First-principles data

AgF6KMg2 [I-42m]
functional: DFT-r2SCAN
calculated minimum direct band gap: 4.20 eV